First-principles data

Task: estimate the r²SCAN result for UNiB$_{4}$ in I4/mmm.
Answer: states at the Fermi level 0.49 per eV per atom

Q: What does r²SCAN give for Sr$_{2}$ZnRhO$_{6}$ in Fm-3m?
A: The calculated band gap is 0.26 eV.

Q: What does HSE06 give for ThV$_{4}$O$_{12}$ in I4$_{1}$/acd?
A: The calculated least direct gap is 4.25 eV, the calculated band gap with spin-orbit coupling is 4.25 eV and the calculated least direct gap with spin-orbit coupling is 4.26 eV.

Q: What does HSE06 give for the (110) surface of ScAu2Zn in Fm-3m (6.9 Å film)?
A: The calculated band gap is 0.00 eV.

Task: estimate the r²SCAN result for CaPd$_{2}$Si$_{3}$ in C2/m.
Answer: states at the Fermi level 0.30 per eV per atom

Task: estimate the r²SCAN result for Cr$_{4}$SiSe$_{8}$ in F-43m.
Answer: shear modulus 29.9 GPa, Young's modulus 76.1 GPa, Poisson ratio 0.27, density 5.10 g/cm³, hydrostatic bulk modulus 55.9 GPa and universal anisotropy index 0.09

Q: What does HSE06 give for the (101) surface of GeSiS4 in I-4 (ending in half a plane of S over S and Ge, from the bulk band edges)?
A: The surface ionization energy is 7.23 eV.

Task: estimate the r²SCAN result for Y$_{2}$Ru$_{2}$In$_{3}$ in C2/m.
Answer: colour CIELAB (L*) 75, colour CIELAB (a*) 1, colour CIELAB (b*) -4 and colour CIELAB (C*) 4

Task: estimate the r²SCAN result for the (111) facet of ZrIr in Pm-3m (terminated by a half-occupied layer of Ir, with Zr beneath).
Answer: tensile surface stress averaged over directions 2.5 N/m

Task: estimate the r²SCAN result for Y2SnGe in P21/m.
Answer: interband ε2 (0.5 eV) 13, interband ε2 (0.75 eV) 23, interband ε2 (1 eV) 25, interband ε2 (1.25 eV) 16, interband ε2 (1.5 eV) 13 and interband ε2 (2 eV) 14

Task: estimate the PET-OMat-S (machine-learned potential) result for CaNiZnAl$_{2}$ in I4mm (lattice fixed to that of SrNiZnAl$_{2}$) (remark: without LO-TO splitting).
Answer: highest zone-center phonon frequency 283 cm⁻¹

Q: What does r2SCAN+rVV10 give for Pt4NbV3 in I4/mmm?
A: The volume is 14.4 Å³ per atom.

Q: What does B1WC give for GaAl$_{2}$As$_{3}$ in Pmn2$_{1}$?
A: The calculated smallest direct gap is 2.127 eV.

Q: What does r2SCAN's bands fitted to HSE06's (with spin-orbit coupling) give for Na$_{2}$GeSe$_{3}$ in P2$_{1}$/c?
A: The band gap of the bands used, in HSE06 with spin-orbit coupling is 2.61 eV.

Q: What does PET-OMat-S (machine-learned potential) give for NbRuNiAl in I-4m2 (pressurized to 6 GPa)?
A: The lowest optical phonon at the zone centre (negative if imaginary) is 162.9 cm⁻¹.

Q: What does r²SCAN give for the (010) facet of In(SeO$_{3}$)(OH) in P-1 (terminated by 2 O, with Se beneath)?
A: The filled surface states above valence top is 0.13 eV and the tensile surface stress averaged over directions is 0.1 N/m.

Task: estimate the PET-MAD-S 1.6 (machine-learned potential) result for BaZnGeSi2 in I-4m2.
Answer: shear modulus (Hill average) 27.34 GPa, Young's modulus (Hill average) 71.55 GPa, elastic constant C11 90.74 GPa, elastic constant C12 53.46 GPa, elastic constant C13 44.42 GPa and elastic constant C33 94.94 GPa

Task: estimate the r²SCAN result for ScPd$_{14}$Cu in P4/mmm.
Answer: quadrupole coupling size (Cu) 3.41 MHz and highest NQR line (Cu) 1.70 MHz

Q: What does r²SCAN give for SrMg$_{2}$Pd$_{3}$ in P6/mmm?
A: The unscreened plasma energy of free electrons is 5.27 eV, the least unscreened plasma energy over polarisations is 4.04 eV, the lowest plasmon is 7.36 eV, the plasmonic quality −ε1/ε2 at 633 nm is 1.1, the sunlight absorbed by an opaque piece is 32 % and the daylight through a 10 nm film is 40 %.

Q: What does G₀W₀@r2SCAN (with r2SCAN's spin-orbit coupling added) give for LiNbO$_{2}$ in R3m?
A: The calculated least direct gap by G0W0 with spin-orbit coupling is 2.41 eV and the calculated excess of the least direct gap over the band gap by G0W0 with spin-orbit coupling is 0.00 eV.

Task: estimate the r²SCAN result for Ba2HgZnO2Se2 in P3m1.
Answer: mean Bader charge (Ba) 1.52 e, mean Bader charge (Hg) 0.50 e, mean Bader charge (Zn) 0.93 e, mean Bader charge (O) -1.33 e and mean Bader charge (Se) -0.91 e

Q: What does r2SCAN+rVV10 give for Mg$_{5}$TeSe$_{4}$ in I-4m2?
A: The shear modulus is 16 GPa and the Young's modulus is 43 GPa.

Q: What does r2SCAN+D3(BJ) give for a 2D slab of VTe$_{2}$H in R3m (2 monolayers)?
A: The cleavage energy is 0.47 J/m².

Task: estimate the r2SCAN+rVV10 result for Hf2PtS3Se3 in P3m1.
Answer: lowest optical phonon at the zone centre (negative if imaginary) 20.51 cm⁻¹